{"compound": "orthorhombic CuTa", "space_group": "#62", "method": "PET-OMat-S (machine-learned potential)", "unit cell volume [Å³]": 121.1, "number of atoms in the cell": 8}
{"compound": "cuprite (red copper oxide)", "method": "PBEsol+D3(BJ)", "unit cell volume [Å³]": 74.70, "number of formula units Z": 2}
{"compound": "cubic silicon tetrahydride (SiH4)", "space_group": "#217", "method": "rVV10", "remark": "doubtful: two programs disagree under rVV10", "unit cell volume [Å³]": 127.1, "number of atoms in the cell": 10, "volume per atom [Å³]": 12.71}
{"compound": "rhombohedral Zn2Pb3S3Se2", "space_group": "#160", "method": "PET-OMat-S (machine-learned potential)", "unit cell volume (hexagonal axes, Z = 3) [Å³]": 799.9, "volume per atom [Å³]": 26.66}
{"compound": "cubic PbRhSc2", "space_group": "#225", "method": "DFT (PBEsol)", "unit cell volume (16 atoms) [Å³]": 312.8, "volume per atom [Å³]": 19.55}
{"compound": "Mn2Ni3RuGa2", "space_group": "R3m", "method": "r2SCAN meta-GGA", "unit cell volume (hexagonal axes) [Å³]": 299.8, "number of formula units Z": 3}
{"compound": "monoclinic molybdenum diphosphide (MoP2)", "space_group": "#12", "method": "DFT-LDA", "unit cell volume [Å³]": 169.1, "number of formula units Z": 4}
{"compound": "monoclinic FeMn2WB4", "space_group": "#6", "method": "r2SCAN meta-GGA", "unit cell volume (Z = 1) [Å³]": 72.72}
{"compound": "tetragonal Ni9Co2Mn", "space_group": "#123", "method": "PET-OMat-S (machine-learned potential)", "unit cell volume (Z = 1) [Å³]": 131.7}
{"compound": "rhombohedral Hf6NO", "space_group": "#148", "method": "r2SCAN meta-GGA", "unit cell volume (hexagonal axes) [Å³]": 413.9, "number of atoms in the cell": 24}
{"compound": "hexagonal AlZnEr", "space_group": "#194", "method": "r2SCAN meta-GGA", "unit cell volume (6 atoms) [Å³]": 119.7}
{"compound": "trigonal Zn2HgBe3Te6", "space_group": "#156", "method": "HSE06 hybrid DFT", "unit cell volume [Å³]": 318.7, "number of atoms in the cell": 12, "volume per atom [Å³]": 26.56}
{"compound": "tetragonal AlZn2AgS4", "space_group": "#121", "method": "PET-MAD-S 1.6 (machine-learned potential)", "unit cell volume (Z = 2) [Å³]": 326.5}
{"compound": "trigonal ZnHgCd2Te4", "space_group": "#156", "method": "Stillinger-Weber (force field)", "unit cell volume [Å³]": 258.9, "number of formula units Z": 1, "volume per atom [Å³]": 32.36}
{"compound": "tetragonal lanthanum orthotantalate (LaTaO4)", "space_group": "#115", "method": "revTPSS", "unit cell volume (Z = 1) [Å³]": 75.31}
{"compound": "La2PNSe4", "space_group": "P21", "method": "r2SCAN+rVV10", "unit cell volume [Å³]": 1886, "number of formula units Z": 10, "volume per atom [Å³]": 23.57}
{"compound": "rhombohedral La2SeF2Cl2", "space_group": "#166", "method": "HSE06+D3(BJ)", "unit cell volume (hexagonal axes, Z = 3) [Å³]": 456.4, "volume per atom [Å³]": 21.73}
{"compound": "D022 zirconium trialuminide", "method": "r2SCAN meta-GGA", "unit cell volume (Z = 2) [Å³]": 139.4}
{"compound": "orthorhombic NiSbAs", "space_group": "#31", "method": "MS1", "unit cell volume [Å³]": 109.4, "number of atoms in the cell": 6}
{"compound": "hexagonal AuSi", "space_group": "#194", "method": "HISS+SOC", "unit cell volume [Å³]": 70.07, "number of formula units Z": 2}
{"compound": "monoclinic ordered Cd0.8Zn0.2S0.6Se0.4", "space_group": "#8", "method": "HSE06 hybrid DFT", "unit cell volume (20 atoms) [Å³]": 511.3, "volume per atom [Å³]": 25.57}
{"compound": "CoInAlSe4", "space_group": "I-4", "method": "DFT (PBEsol)", "unit cell volume (Z = 2) [Å³]": 343.9}
{"compound": "orthorhombic CuCoBa2N2", "space_group": "#47", "method": "MACE-MPA-0 (machine-learned potential)", "unit cell volume (6 atoms) [Å³]": 115.8}
{"compound": "monoclinic Sn3Ge19Si4", "space_group": "#5", "method": "r2SCAN+rVV10", "unit cell volume (52 atoms) [Å³]": 1215}
{"compound": "Cu3NiTe3Se", "space_group": "R3m", "method": "r2SCAN meta-GGA", "unit cell volume (hexagonal axes) [Å³]": 552.9, "number of formula units Z": 3}
{"compound": "AlNO4", "space_group": "P63mc", "method": "DFT (PBE)", "unit cell volume [Å³]": 180.5, "number of formula units Z": 2, "volume per atom [Å³]": 15.04}
{"compound": "trigonal SnPb2SSe2", "space_group": "#164", "method": "r2SCAN meta-GGA", "unit cell volume (6 atoms) [Å³]": 166.8}
{"compound": "orthorhombic Nb2MoHfN4", "space_group": "#25", "method": "DFT (PBE)", "unit cell volume [Å³]": 85.94, "number of formula units Z": 1}
{"compound": "cupric molybdate-III", "space_group": "#2", "method": "r2SCAN meta-GGA", "unit cell volume [Å³]": 133.6, "number of atoms in the cell": 12}
{"compound": "Li14Mn2O9", "space_group": "P-3", "method": "MACE-MPA-0+D3(BJ) (machine-learned potential)", "unit cell volume [Å³]": 235.1, "number of formula units Z": 1}
{"compound": "BaRuSi", "space_group": "P4/nmm", "method": "DFT (PBE)", "unit cell volume (Z = 2) [Å³]": 175.7}
{"compound": "monoclinic Bi3Se2S2", "space_group": "#12", "method": "r2SCAN meta-GGA", "unit cell volume (Z = 2) [Å³]": 422.0, "volume per atom [Å³]": 30.14}